Calculated properties

[r2SCAN] Ca1 Hg1 O6 Ti2 in R3: calculated minimum direct energy gap = 2.36 eV
[HSE06] Cl4 Na1 Rb1 Tl2 in P2/m: calculated minimum direct energy gap = 4.14 eV, calculated fundamental gap including spin–orbit effects = 3.73 eV, calculated minimum direct band gap with spin-orbit coupling = 3.93 eV
[HSE06] Cr5 K1 S8 in C2/m: calculated minimum direct energy gap = 2.18 eV
[HSE06] CdTe (cadmium telluride) in P6_3/m: calculated minimum direct energy gap = 1.72 eV, calculated fundamental gap including spin–orbit effects = 1.49 eV, calculated minimum direct band gap with spin-orbit coupling = 1.49 eV; vs lab value: CdTe (F-43m): band gap 1.44 eV (298 K); CdTe (cubic, F-43m): band gap 1.45 eV
[HSE06] Ag2ZnIn2S5 in Cm: calculated minimum direct energy gap = 1.24 eV, calculated fundamental gap including spin–orbit effects = 1.24 eV
[HSE06] CuSeO4·5H2O in P-1: calculated minimum direct energy gap = 4.66 eV
[HSE06] Hf1 Na3 S8 Y3 in R-3m: calculated minimum direct energy gap = 2.91 eV, calculated fundamental gap including spin–orbit effects = 2.85 eV, calculated minimum direct band gap with spin-orbit coupling = 2.85 eV
[HSE06] (H3O)2HfF6 in C2/c: calculated minimum direct energy gap = 9.62 eV, calculated fundamental gap including spin–orbit effects = 9.62 eV, calculated minimum direct band gap with spin-orbit coupling = 9.62 eV
[HSE06] C10H16BrCuN4S2 in C2/c: calculated minimum direct energy gap = 4.22 eV, calculated fundamental gap including spin–orbit effects = 4.20 eV
[r2SCAN+rVV10] Br1 Ce4 I3 O4 in P4mm: calculated minimum direct energy gap = 0.38 eV
[HSE06] In2 S1 Zr6 in Fm-3m: calculated minimum direct energy gap = 0.20 eV, calculated fundamental gap including spin–orbit effects = 0.13 eV, calculated minimum direct band gap with spin-orbit coupling = 0.20 eV
[r2SCAN+rVV10] RbCe2CuTe4 in Cmcm: calculated minimum direct energy gap = 0.68 eV, calculated fundamental gap including spin–orbit effects = 0.53 eV
[r2SCAN] Pd1 Pt1 Sb2 Y2 in Pm: calculated minimum direct energy gap = 0.43 eV, calculated fundamental gap including spin–orbit effects = 0.22 eV
[r2SCAN+rVV10] B1 F1 S1 in P2_1/m: calculated minimum direct energy gap = 3.39 eV
[HSE06] Cs2 Pa1 Se6 Y2 in C2/m: calculated minimum direct energy gap = 2.11 eV
[HSE06] EuLu2Te4 in P2/m: calculated minimum direct energy gap = 0.82 eV
[HSE06] Cu2VO4(OH) in P212121: calculated minimum direct energy gap = 3.33 eV
[HSE06] Cl1 Re3 S4 in P2_1/c: calculated minimum direct energy gap = 2.53 eV, calculated fundamental gap including spin–orbit effects = 2.45 eV, calculated minimum direct band gap with spin-orbit coupling = 2.45 eV
[HSE06] Cu1 Dy3 Se7 Si1 in P6_3 (remark: 4f levels left out): calculated minimum direct energy gap = 2.67 eV
[HSE06] Ho3 O6 Sc1 in R-3 (remark: 4f levels left out): calculated minimum direct energy gap = 6.09 eV, calculated fundamental gap including spin–orbit effects = 6.06 eV
[HSE06] Pt(NH3)4Cl2 in I4/mmm: calculated minimum direct energy gap = 4.26 eV, calculated fundamental gap including spin–orbit effects = 4.08 eV, calculated minimum direct band gap with spin-orbit coupling = 4.08 eV
[HSE06] Br8 Cs3 Rb3 V1 in R-3m: calculated minimum direct energy gap = 3.62 eV
[HSE06] Rb2Pb2Ge2O7 in P-3m1: calculated minimum direct energy gap = 4.46 eV, calculated fundamental gap including spin–orbit effects = 4.21 eV, calculated minimum direct band gap with spin-orbit coupling = 4.39 eV
[HSE06] Cl5 F1 Nb1 Rb2 in I4mm: calculated minimum direct energy gap = 2.08 eV
[r2SCAN] F7 Rb2 Te1 in C2/c: calculated minimum direct energy gap = 0.76 eV, calculated fundamental gap including spin–orbit effects = 0.68 eV
[r2SCAN+rVV10] Cs2 S2 Sn1 in P2_1/c: calculated minimum direct energy gap = 1.85 eV, calculated fundamental gap including spin–orbit effects = 1.85 eV
[r2SCAN+rVV10] Cl5 Na1 Rb1 Sc1 in C2/c: calculated minimum direct energy gap = 4.12 eV
[HSE06] scheelite-type yttrium arsenate in I4_1/a: calculated minimum direct energy gap = 6.14 eV
[HSE06] BrF5 in Cmc21: calculated minimum direct energy gap = 5.40 eV, calculated fundamental gap including spin–orbit effects = 5.22 eV
[HSE06] Ac1 Ce2 Rb3 S6 in C2/m: calculated minimum direct energy gap = 3.17 eV
[HSE06] ordered MnI1.5Br0.5 in P3m1: calculated minimum direct energy gap = 3.51 eV, calculated fundamental gap including spin–orbit effects = 2.80 eV
[HSE06] Ce2 Cs3 Te6 Tl1 in C2/m: calculated minimum direct energy gap = 0.97 eV, calculated fundamental gap including spin–orbit effects = 0.80 eV, calculated minimum direct band gap with spin-orbit coupling = 0.80 eV